Calculated properties

Formula	Space group	Case	Method	Result
C16H22La2O14P4	P-1	-	r2SCAN+rVV10	E_above_hull 94 meV/atom; cohesive energy Ec 5.13 eV atom⁻¹; density ρ 2.39 g cm⁻³
Li2InTe2	P-3m1	(11-22) surface	r2SCAN meta-GGA	workfunction 4.31 eV
chalcopyrite ZnGeP2	I-42d	P on Zn's site	DD-RSH-CAM	acceptor level (0/-) above Ev 1.37 eV; acceptor level (0/-) below Ec 0.53 eV
Zr2N	Pmmn, no. 59	-	r2SCAN meta-GGA	density ρ 6.66 g cm⁻³; energy above the lowest-energy combination of other phases 82 meV/atom; cohesive energy Ec 6.69 eV atom⁻¹; DOS at the Fermi level 0.69 per eV per atom